First-principles data

Ga₂PSb [#166] was studied in DFT (LDA), where its cell volume V (hexagonal axes) equals 231.1 Å³ and its number of atoms in the cell equals 12.
Within r2SCAN+rVV10, Zn₁₂Mn [#204] is found to have a cell volume V of 379.9 Å³ and a number of formula units Z of 2.
Within DFT (LDA), SrLi₄Sb₂ [#166] is found to have a cell volume V (hexagonal axes) of 454.5 Å³, a number of formula units Z of 3 and a volume per atom of 21.64 Å³.
lanthanum silver oxysulfide [#129] was studied in MACE-MPA-0 (machine-learned potential), where its cell volume V equals 150.0 Å³, its number of atoms in the cell equals 8 and its volume per atom equals 18.75 Å³.